Calculated properties

[r²SCAN+rVV10] RbLaHg2Br8 (space group P-1): formation energy = -1.3 eV per atom